First-principles data

Calculations on Ag1 Br6 Sc1 Tl1 (C2, No. 5) with r²SCAN+rVV10 yield a unit cell volume of 574.7 Å³ and a number of atoms in the cell of 18. Calculations on Ga3 La2 O10 Pd10 Pt1 Th4 (Cmcm, No. 63) with r²SCAN yield a volume of the unit cell of 1891 Å³ and a number of formula units Z of 4. With PET-OMat-S (machine-learned potential), we obtain for Al1 Ga1 In6 N8 (Cm, No. 8) a cell volume of 388.7 Å³ and a number of formula units Z of 2. With PET-OMat-S (machine-learned potential), we obtain for Mg1 N1 Zr2 (R-3m, No. 166) a cell volume (hexagonal axes) of 217.2 Å³, a number of formula units Z of 3 and a volume per atom of 18.10 Å³. Calculations on 1T-RhTe2 (P-3m1, No. 164) with PET-OMat-S (machine-learned potential) yield a cell volume V (Z = 1) of 74.19 Å³. With r²SCAN, we obtain for Li1 Na5 Sb2 (P-6m2, No. 187) a volume of the conventional unit cell of 220.2 Å³ and a number of formula units Z of 1. With CHGNet 0.3.0 (machine-learned potential), we obtain for Heusler Co2FeIn a unit cell volume (16 atoms) of 213.9 Å³ and a volume per atom of 13.37 Å³. With r²SCAN+rVV10, we obtain for CaCrSb (P-62m) a cell volume V of 216.8 Å³, a number of atoms in the cell of 9 and a volume per atom of 24.09 Å³. Calculations on Se1 Sn1 (Cmcm, No. 63) with HSE06+D3 yield a cell volume (8 atoms) of 198.9 Å³ and a volume per atom of 24.86 Å³. With PBEsol, we obtain for MnP-type FeAs a conventional cell volume (Z = 4) of 103.3 Å³. With PBEsol, we obtain for Ge1 Pb1 (I-4m2, No. 119) a conventional cell volume (4 atoms) of 99.09 Å³ and a volume per atom of 24.77 Å³. With r²SCAN, we obtain for IrGe (Pnma) a conventional cell volume (8 atoms) of 125.0 Å³ and a volume per atom of 15.63 Å³.